Calculated properties

Within DFT-r2SCAN, B<sub>3</sub>NTi<sub>3</sub> (Cmcm) is found to have a ρ of 4.79 g/cm^3, a signed distance to the hull of all other phases (positive above) of 20 meV per atom, a cohesive energy E<sub>c</sub> of 6.64 eV per atom and a Fermi-level density of states of 0.28 per eV per atom.

Cu<sub>2</sub>Fe<sub>2</sub>O<sub>5</sub>S<sub>2</sub>Sr<sub>3</sub> (I4/mmm) was studied in DFT-r2SCAN, where its ρ equals 5.32 g/cm^3, its signed distance to the hull of all other phases (positive above) equals -6 meV per atom and its cohesive energy E<sub>c</sub> equals 5.01 eV per atom.

CrThS3 (Pnma) was studied in r2SCAN+rVV10, where its ρ equals 6.16 g/cm^3, its signed distance to the hull of all other phases (positive above) equals -8 meV per atom and its cohesive energy E<sub>c</sub> equals 5.63 eV per atom.

Within r2SCAN+rVV10, amorphous Ge35Te52S13 (remark: a learned potential made the glass) is found to have a mass density of 5.002 g/cm^3, an elastic modulus of 21.916 GPa, a mean coordination number of 2.680, a bond length averaged over all bonds of 2.572 Å and a formation energy E<sub>f</sub> of -0.010 eV per atom.

Gd<sub>2</sub>O<sub>5</sub>Te<sub>2</sub>Ti<sub>2</sub> (I4/mmm) was studied in DFT-r2SCAN, where its ρ equals 6.06 g/cm^3, its signed distance to the hull of all other phases (positive above) equals 38 meV per atom and its cohesive energy E<sub>c</sub> equals 6.18 eV per atom.

Within r2SCAN+rVV10, amorphous Hf-Si-O-N (cation ratio Hf:Si = 55:45, N/(N+O) = 0.08) (remark: a learned potential made the glass) is found to have a mass density of 6.282 g/cm^3, an elastic modulus of 118.558 GPa, an average cation coordination of 5.131, a bond length averaged over all bonds of 1.939 Å and a formation energy E<sub>f</sub> of -3.166 eV per atom.

Within DFT-PBEsol, B<sub>2</sub>Co<sub>2</sub>Y (I4/mmm) is found to have a ρ of 6.63 g/cm^3, a signed distance to the hull of all other phases (positive above) of -37 meV per atom and a Fermi-level density of states of 0.31 per eV per atom.

Within DFT-r2SCAN, Cu<sub>3</sub>LaO<sub>12</sub>Ru<sub>4</sub> (Im-3) is found to have a ρ of 7.37 g/cm^3, a signed distance to the hull of all other phases (positive above) of 9 meV per atom, a cohesive energy E<sub>c</sub> of 5.12 eV per atom and a Fermi-level density of states of 0.36 per eV per atom.

Within rVV10, AlInS<sub>6</sub>Si<sub>2</sub> (Cm) is found to have a ρ of 3.002 g/cm^3, a mean nearest-neighbour (NN) spacing of 2.243 Å, an a-axis lattice constant of 12.22 Å, a unit-cell parameter b of 3.522 Å, a c-axis lattice parameter of 10.04 Å and an angle between the a and c axes of the conventional cell of 90.97 degrees.

Within a learned potential, amorphous Si-Al-Sr-O-N (cation ratio Si:Al:Sr = 66:29:5, N/(N+O) = 0.1) is found to have a mass density of 2.589 g/cm^3, a number density n of 73.221 atoms/nm³ and a mean coordination of the cations of 4.207.

amorphous Si91Ti9 oxynitride with 29% N was studied in a learned potential, where its mass density equals 2.586 g/cm^3, its number density n equals 75.310 atoms/nm³ and its mean coordination of the cations equals 4.045.

CuLi<sub>2</sub>S<sub>2</sub>Se<sub>2</sub>V (Pmm2) was studied in DFT-r2SCAN, where its ρ equals 3.07 g/cm^3, its signed distance to the hull of all other phases (positive above) equals 31 meV per atom and its cohesive energy E<sub>c</sub> equals 3.83 eV per atom.

amorphous Ge–Si–Se (13 at.% Ge, 16 at.% Si and 71 at.% Se) was studied in a learned potential, where its mass density equals 3.417 g/cm^3, its number density n equals 29.392 atoms/nm³ and its mean coordination number equals 2.583.

Within DFT-r2SCAN, S<sub>2</sub>SeSn<sub>3</sub> (Immm) is found to have a ρ of 5.427 g/cm^3, a mean nearest-neighbour (NN) spacing of 2.912 Å, an a-axis lattice constant of 4.160 Å, a unit-cell parameter b of 5.891 Å, a c-axis lattice parameter of 12.47 Å and a ⟨d<sub>NN</sub>⟩ (Sn site, 6-fold coordination) of 2.942 Å.

SnV(BO3)2 (R-3) was studied in DFT-r2SCAN, where its ρ equals 4.84 g/cm^3, its signed distance to the hull of all other phases (positive above) equals 49 meV per atom and its cohesive energy E<sub>c</sub> equals 6.07 eV per atom.

MgMnNiO<sub>12</sub>Ti<sub>4</sub>Zn (P1) was studied in r2SCAN+U, where its ρ equals 4.68 g/cm^3 and its signed distance to the hull of all other phases (positive above) equals 12 meV per atom.

Within DFT-r2SCAN, åkermanite-type CoO<sub>7</sub>Si<sub>2</sub>Sr<sub>2</sub> is found to have a ρ of 4.02 g/cm^3, a signed distance to the hull of all other phases (positive above) of 7 meV per atom and a cohesive energy E<sub>c</sub> of 6.05 eV per atom.

Within DFT-r2SCAN, N<sub>3</sub>Ta<sub>5</sub> (Pca2<sub>1</sub>) is found to have a ρ of 15.51 g/cm^3, a signed distance to the hull of all other phases (positive above) of 62 meV per atom, a cohesive energy E<sub>c</sub> of 7.82 eV per atom and a Fermi-level density of states of 0.35 per eV per atom.

Within DFT-r2SCAN, InIrO (P-3) is found to have a ρ of 12.41 g/cm^3, a signed distance to the hull of all other phases (positive above) of 185 meV per atom, a cohesive energy E<sub>c</sub> of 5.01 eV per atom and a Fermi-level density of states of 0.29 per eV per atom.

GaSi<sub>3</sub>Y<sub>3</sub> (Cmcm) was studied in DFT-r2SCAN, where its ρ equals 4.80 g/cm^3, its signed distance to the hull of all other phases (positive above) equals 40 meV per atom, its cohesive energy E<sub>c</sub> equals 4.96 eV per atom and its Fermi-level density of states equals 0.46 per eV per atom.

IrW<sub>7</sub> (Pm-3) was studied in DFT-r2SCAN, where its ρ equals 19.44 g/cm^3, its mean nearest-neighbour (NN) spacing equals 2.581 Å, its a-axis lattice constant equals 5.018 Å and its first-shell ⟨d⟩ at the W site equals 2.902 Å.

Within DFT-r2SCAN, Ag<sub>11</sub>Sr (I4<sub>1</sub>/amd) is found to have a ρ of 8.92 g/cm^3, a signed distance to the hull of all other phases (positive above) of 20 meV per atom, a cohesive energy E<sub>c</sub> of 2.85 eV per atom and a Fermi-level density of states of 0.28 per eV per atom.

CsPt4InSn4 (P-6m2) was studied in r2SCAN+rVV10, where its ρ equals 10.19 g/cm^3, its signed distance to the hull of all other phases (positive above) equals 103 meV per atom, its cohesive energy E<sub>c</sub> equals 4.66 eV per atom and its Fermi-level density of states equals 0.58 per eV per atom.

Within DFT-r2SCAN, IrLa<sub>2</sub>O<sub>6</sub>Pd (Pbca) is found to have a ρ of 7.95 g/cm^3, a signed distance to the hull of all other phases (positive above) of 93 meV per atom and a cohesive energy E<sub>c</sub> of 5.83 eV per atom.

CoCu<sub>15</sub>La<sub>16</sub>Sb<sub>32</sub> (I-42m) was studied in r2SCAN+rVV10, where its ρ equals 7.47 g/cm^3, its signed distance to the hull of all other phases (positive above) equals 7 meV per atom, its cohesive energy E<sub>c</sub> equals 4.34 eV per atom and its Fermi-level density of states equals 0.33 per eV per atom.

CeIr2Zn20 (Fd-3m) was studied in DFT-r2SCAN, where its ρ equals 8.62 g/cm^3.

LiNSn (P6<sub>3</sub>mc) was studied in r2SCAN+rVV10, where its ρ equals 5.16 g/cm^3, its signed distance to the hull of all other phases (positive above) equals 56 meV per atom and its cohesive energy E<sub>c</sub> equals 3.58 eV per atom.

Cs3(CO3)F (R-3c) was studied in r2SCAN+rVV10, where its ρ equals 4.56 g/cm^3, its signed distance to the hull of all other phases (positive above) equals 11 meV per atom and its cohesive energy E<sub>c</sub> equals 4.61 eV per atom.

Within DFT-r2SCAN, B<sub>3</sub>N<sub>3</sub>Sb<sub>2</sub>Te<sub>3</sub> (P321) is found to have a ρ of 4.83 g/cm^3, a signed distance to the hull of all other phases (positive above) of 5 meV per atom and a cohesive energy E<sub>c</sub> of 4.88 eV per atom.

Within r2SCAN+rVV10, CdSnN2 (Pna21) is found to have a ρ of 6.95 g/cm^3, a signed distance to the hull of all other phases (positive above) of 75 meV per atom and a cohesive energy E<sub>c</sub> of 3.52 eV per atom.

Within r2SCAN+rVV10, amorphous Sb–Te–Se (40 at.% Sb, 29 at.% Te and 31 at.% Se) (remark: a learned potential made the glass) is found to have a mass density of 5.550 g/cm^3, an elastic modulus of 20.569 GPa, a mean coordination number of 2.624, a bond length averaged over all bonds of 2.775 Å and a formation energy E<sub>f</sub> of -0.098 eV per atom.

Within DFT-r2SCAN, As<sub>4</sub>CrFe<sub>3</sub> (P-42m) is found to have a ρ of 5.06 g/cm^3, a signed distance to the hull of all other phases (positive above) of 292 meV per atom, a cohesive energy E<sub>c</sub> of 3.51 eV per atom and a Fermi-level density of states of 0.15 per eV per atom.